{"compound": "CuSnP", "space_group": "P-6m2", "method": "DFT-HSE06", "calculated Eg (with SOC) [eV]": 0.00}
{"compound": "orthorhombic Ba5RhSb2", "space_group": "Pbam", "method": "DFT-HSE06", "calculated Eg (with SOC) [eV]": 0.00}
{"compound": "cubic BaHg4F12", "space_group": "Im-3m", "method": "DFT-HSE06", "calculated Eg (with SOC) [eV]": 0.00}
{"compound": "orthorhombic Ag2InSiTe4", "space_group": "Fmm2", "method": "r²SCAN+rVV10", "calculated Eg (with SOC) [eV]": 0.00}
{"compound": "monoclinic HfZrFeGe2", "space_group": "C2/m", "method": "DFT-r2SCAN", "calculated Eg (with SOC) [eV]": 0.00}
{"compound": "monoclinic Y4Nb2Sn3C3", "space_group": "C2/c", "method": "DFT-r2SCAN", "calculated Eg (with SOC) [eV]": 0.00}
{"compound": "monoclinic Ca2GaSbP", "space_group": "P2_1/m", "method": "DFT-HSE06", "calculated Eg (with SOC) [eV]": 0.00}
{"compound": "orthorhombic AgAu6In", "space_group": "Amm2", "method": "DFT-r2SCAN", "calculated Eg (with SOC) [eV]": 0.00}